Crystal	Symmetry	Theory	Remark	Highest optical phonon frequency at Γ [cm^-1]
Cu1 Ge3 Sr1	I4mm	rev-vdW-DF2	without LO-TO splitting	207